Computed values

According to PBEsol, Hf3SnO8 in P-43m has a conventional cell volume of 130.4 Å³ and a number of formula units Z of 1.

At the PBEsol level, NaScS2 in R-3m shows a conventional cell volume (hexagonal axes, Z = 3) of 235.8 Å³.

According to PET-OMat-S (machine-learned potential), Au3TlTiS4 in P-43m has a conventional cell volume (Z = 1) of 230.4 Å³.

According to r2SCAN, Ti3NbO8 in P2/m has a conventional cell volume of 129.1 Å³ and a number of atoms in the cell of 12.

At the GFN1-xTB (tight binding) level, In3Al2P5 in Cm shows a conventional cell volume of 489.2 Å³ and a number of atoms in the cell of 20.

According to HSE06, ditantalum silicide in I4/mcm has a conventional cell volume (12 atoms) of 192.0 Å³.

According to r2SCAN, CuNiMnS4 in Imma has a conventional cell volume (28 atoms) of 451.9 Å³ and a volume per atom of 16.14 Å³.

According to r2SCAN, CsWO2(AsO4) in Fddd has a conventional cell volume of 2405 Å³ and a number of atoms in the cell of 144.

According to r2SCAN, ZrAg2In in P2/m (remark: doubtful) has a conventional cell volume (4 atoms) of 80.97 Å³.

According to PBEsol, Mg3Pt2Sn4 in C2/m has a conventional cell volume (Z = 2) of 372.0 Å³.

At the r2SCAN level, chalcopyrite MgSiAs2 in I-42d shows a conventional cell volume (16 atoms) of 374.1 Å³.

According to r2SCAN+rVV10, potassium oxalate in Pbam has a conventional cell volume (Z = 2) of 221.0 Å³.

At the r2SCAN level, ZrPtGeSi in Pmn21 shows a conventional cell volume (Z = 2) of 137.5 Å³ and a volume per atom of 17.18 Å³.

According to r2SCAN+rVV10, Ag3InTiS4 in P-43m has a conventional cell volume of 224.5 Å³ and a number of atoms in the cell of 9.

According to HSE12, CdSbTe2Cl in C2/m has a conventional cell volume (20 atoms) of 644.8 Å³.

At the PET-MAD-S 1.6 (machine-learned potential) level, Al4Sb3As in R-3m shows a conventional cell volume (hexagonal axes, 24 atoms) of 531.7 Å³ and a volume per atom of 22.15 Å³.

At the PET-OMAD-S (machine-learned potential) level, Sc3BSn in Pm-3m shows a conventional cell volume (Z = 1) of 97.43 Å³.

According to r2SCAN+D3(BJ)-ATM, AuInPd2 in P4mm has a conventional cell volume of 67.36 Å³ and a number of formula units Z of 1.

According to HSE06+D3, Li2TeBr6 in R-3 has a conventional cell volume (hexagonal axes, Z = 3) of 767.6 Å³ and a volume per atom of 28.43 Å³.

According to HSE06, Mg4CdHgSe6 in P1 has a conventional cell volume (Z = 1) of 326.4 Å³.

According to PBE+D3, HgMgSeTe in Pmm2 has a conventional cell volume of 122.8 Å³ and a number of formula units Z of 1.

According to LAK, Mg2HfRh4In in P4/mmm has a conventional cell volume of 130.8 Å³ and a number of formula units Z of 1.

According to PBE0, FeIn8(PF6)7F6 in P1 has a conventional cell volume (64 atoms) of 1150 Å³.

According to PET-MAD-S 1.6 (machine-learned potential), copper tantalum nitride in I41/amd has a conventional cell volume (16 atoms) of 173.5 Å³.

At the r2SCAN level, MgNi5Ga2 in I4/mmm shows a conventional cell volume of 188.8 Å³ and a number of atoms in the cell of 16.

At the r2SCAN+SOC level, Cu3Ir4Ga2 in P-3m1 shows a conventional cell volume (9 atoms) of 119.0 Å³.

At the r2SCAN level, LaCuOSe in P4/nmm shows a conventional cell volume of 144.9 Å³ and a number of formula units Z of 2.

At the HSE06 level, MgNi2P2 in Fmmm shows a conventional cell volume (Z = 4) of 261.1 Å³.

According to PBEsol, MnFe2Pd4Ni5 in P4mm has a conventional cell volume (Z = 1) of 147.2 Å³.

At the r2SCAN+rVV10 level, BaI2 in Pnma shows a conventional cell volume (12 atoms) of 573.5 Å³.

According to r2SCAN, CuCoVO6 in P21 has a conventional cell volume of 167.4 Å³, a number of formula units Z of 2 and a volume per atom of 9.300 Å³.

At the r2SCAN+D3(BJ) level, fluorine in R-3m (remark: doubtful) shows a conventional cell volume (hexagonal axes) of 86.42 Å³ and a number of atoms in the cell of 6.